When ZrSr6O8 in No. 225 is calculated with r²SCAN, the conventional cell volume (Z = 4) is 1044 Å³.
We ran SevenNet-l3i5 (machine-learned potential) on NbZrPb2O6 in No. 99 and found that its volume of the conventional unit cell is 146.5 Å³ and its number of atoms in the cell is 10.
We ran r²SCAN+rVV10 on SnEu3I8 in No. 6 and found that its unit-cell volume (12 atoms) is 443.5 Å³.
We ran r²SCAN on GaYSrTe4 in No. 140 and found that its unit-cell volume is 901.9 Å³ and its number of formula units Z is 4.